Calculated properties

We ran r2SCAN+rVV10 with HSE06 band edges on P42/mnm NiF2(101) on P-31m PbSb2O6(11-20) and found that its valence offset (film less substrate) is -0.92 eV and its conduction offset (film less substrate) is 1.86 eV.